| formula | symmetry | system | method | median MFP of heat-carrying phonons [nm] | median speed of heat-carrying phonons [km/s] | median phonon lifetime (heat-carrying modes) [ps] |
|---|---|---|---|---|---|---|
| Li2MgSiO4 | P21/c | at 600 K | r²SCAN | 21 | 4.2 | 4.8 |
| CaFeF5 | #14 | at 300 K | r²SCAN+U | 6.1 | 2.2 | 2.6 |